Crystal; Symmetry; Case; Method; Remark; Result
3C-CSi; F-43m; pair made of aluminum incorporated on the silicon sublattice and oxygen incorporated on the carbon sublattice; HSE06; Al_Si(0) may not be converged; "binding energy (positive if they attract) (Fermi level at the valence band's top) 1.57 eV; binding energy (positive if they attract) (between neutral defects) 3.44 eV"
HfO4Zr; Pc; pair made of strontium incorporated on the hafnium sublattice and yttrium incorporated on the zirconium sublattice, ordered arrangement of the alloy atoms; HSE06; "the host may rearrange around Sr_Hf–Y_Zr(+1); the host may rearrange around Sr_Hf(+2)"; binding energy (positive if they attract) (Sr_Hf(+2) + Y_Zr(-1) → Sr_Hf–Y_Zr(+1)) 0.31 eV
wurtzite OZn; P6_3mc; pair made of nitrogen incorporated on the oxygen sublattice and a zinc-site vacancy; PBE0; N_O–v_Zn can rearrange into a lower defect; "binding energy (positive if they attract) (N_O(+1) + v_Zn(0) → N_O–v_Zn(+1)) 4.00 eV; binding energy (positive if they attract) (N_O(0) + v_Zn(-2) → N_O–v_Zn(-2)) 0.71 eV"
monoclinic Ga2O3; -; pair made of calcium incorporated on the gallium sublattice and zirconium incorporated on the gallium sublattice; r2SCAN; -; "binding energy (positive if they attract) (Ca_Ga(0) + Zr_Ga(+1) → Ca_Ga–Zr_Ga(+1)) 0.26 eV; binding energy (positive if they attract) (Ca_Ga(-1) + Zr_Ga(+1) → Ca_Ga–Zr_Ga(0)) 0.54 eV"
monoclinic HfO2; P21/c; N on O's site next to interstitial Cu; PBE0; "N_O–Cu_i(+5) may not be converged; the host may rearrange around N_O(+3)"; binding energy (positive if they attract) (N_O(+3) + Cu_i(+2) → N_O–Cu_i(+5)) -1.01 eV
diamond-cubic Ge; Fd-3m; As on Ge's site next to Ga on Ge's site; r2SCAN; -; binding energy (positive if they attract) (As_Ge(+1) + Ga_Ge(-1) → As_Ge–Ga_Ge(0)) 0.51 eV
wurtzite GaN; P6_3mc; pair made of magnesium incorporated on the gallium sublattice and phosphorus incorporated on the nitrogen sublattice; HSE06; Mg_Ga–P_N can rearrange into a lower defect; "binding energy (positive if they attract) (Mg_Ga(-1) + P_N(+1) → Mg_Ga–P_N(0)) 0.65 eV; binding energy (positive if they attract) (Mg_Ga(-1) + P_N(0) → Mg_Ga–P_N(-1)) -0.26 eV"
HfO4Si; I4_1/amd; pair made of phosphorus incorporated on the silicon sublattice and a silicon-site vacancy; HSE06; "P_Si–v_Si(+1) can rearrange into a lower defect; P_Si–v_Si can rearrange into a lower defect; v_Si(+2) can rearrange into a lower defect; the host may rearrange around v_Si(+2); v_Si can rearrange into a lower defect"; binding energy (positive if they attract) (Fermi level at the valence band's top) -0.49 eV